When Eu2YTaO6 in P21/c is calculated with r²SCAN, the electron effective mass m* is 1.20 m0.